Computed values

Calculations on FeInIrO₆ in P3̄1c, #163 with r2SCAN yield a mean Fe spin magnetic moment including the spin polarization it induces of 4.69 μB and a mean Ir spin magnetic moment including the spin polarization it induces of 2.42 μB. With r2SCAN+U, we obtain for Ca₂FeNb₂O₈ in C2/c, #15 a mean Fe spin magnetic moment including the spin polarization it induces of 4 μB.